ordered Mg0.5Hg0.5S (space group #156) was studied in r²SCAN, where its thermal expansion coefficient along the a axis at 300 K equals 5.2 ×10⁻⁶ K⁻¹, its linear thermal expansion coefficient αb at 300 K equals 5.2 ×10⁻⁶ K⁻¹ and its linear thermal expansion coefficient along the c axis at 300 K equals 3.0 ×10⁻⁶ K⁻¹.